First-principles data

- Ag2CuP2O7 (C2/c): r²SCAN+U largest spin magnetic moment in an atom-centered sphere 0.72 μ_B, mean spin splitting ⟨ΔEs⟩ of the filled bands (topmost 1 eV) 0.021 eV, average spin splitting within 1 eV above the conduction band minimum 0.015 eV, energy by which the best altermagnetic configuration is favored over the best non-altermagnetic one -0.1 meV per magnetic atom
- (NH4)2V(NH3)Cl5 (Pnma): r²SCAN+U+rVV10 largest spin magnetic moment in an atom-centered sphere 1.62 μ_B, energy by which the best altermagnetic configuration is favored over the best non-altermagnetic one -0.2 meV per magnetic atom
- Mn2Pt4Zn3 (C2/m): r2SCAN meta-GGA largest spin magnetic moment in an atom-centered sphere 3.99 μ_B
- Sc4CoIr2Zn (R-3m): r2SCAN meta-GGA largest spin magnetic moment in an atom-centered sphere 1.43 μ_B
- Sr2Cr2OSe2F2 (I4/mmm): r2SCAN meta-GGA largest spin magnetic moment in an atom-centered sphere 2.96 μ_B, mean spin splitting ⟨ΔEs⟩ of the filled bands (topmost 1 eV) 0.129 eV, average spin splitting within 1 eV above the conduction band minimum 0.39 eV, energy by which the best altermagnetic configuration is favored over the best non-altermagnetic one 0.0 meV per magnetic atom
- TiCuSi (P-62m): r2SCAN meta-GGA largest spin magnetic moment in an atom-centered sphere 0.60 μ_B
- Rb4NpO5 (I4): r²SCAN+U largest spin magnetic moment in an atom-centered sphere 1.01 μ_B
- Na2MnSiO4 (Pc): r²SCAN+U largest spin magnetic moment in an atom-centered sphere 4.04 μ_B, energy by which the best altermagnetic configuration is favored over the best non-altermagnetic one -1.0 meV per magnetic atom
- Nb2VS6 (C2/m): r²SCAN+rVV10 largest spin magnetic moment in an atom-centered sphere 1.61 μ_B
- Ni2VBO6 (Pnma): r²SCAN+U largest spin magnetic moment in an atom-centered sphere 1.66 μ_B, mean spin splitting ⟨ΔEs⟩ of the filled bands (topmost 1 eV) 0.015 eV, average spin splitting within 1 eV above the conduction band minimum 0.005 eV, energy by which the best altermagnetic configuration is favored over the best non-altermagnetic one 0.5 meV per magnetic atom
- NaLa2WO6 (P21/c): r²SCAN+U largest spin magnetic moment in an atom-centered sphere 0.42 μ_B, mean spin splitting ⟨ΔEs⟩ of the filled bands (topmost 1 eV) 0.007 eV, average spin splitting within 1 eV above the conduction band minimum 0.012 eV, energy by which the best altermagnetic configuration is favored over the best non-altermagnetic one 0.2 meV per magnetic atom
- LiAc4PtO8 (Cmmm): r2SCAN meta-GGA largest spin magnetic moment in an atom-centered sphere 0.37 μ_B
- CeCm3N4 (Cmmm): r2SCAN meta-GGA largest spin magnetic moment in an atom-centered sphere 6.50 μ_B
- MgW2O6 (Pmn2_1): r²SCAN+U largest spin magnetic moment in an atom-centered sphere 0.40 μ_B, mean spin splitting ⟨ΔEs⟩ of the filled bands (topmost 1 eV) 0.016 eV, average spin splitting within 1 eV above the conduction band minimum 0.021 eV, energy by which the best altermagnetic configuration is favored over the best non-altermagnetic one 3.3 meV per magnetic atom
- Co3In2Ge2 (C2/m): r2SCAN meta-GGA largest spin magnetic moment in an atom-centered sphere 0.99 μ_B
- Rb2CdU2Te6 (C2/m): r²SCAN+rVV10 largest spin magnetic moment in an atom-centered sphere 2.24 μ_B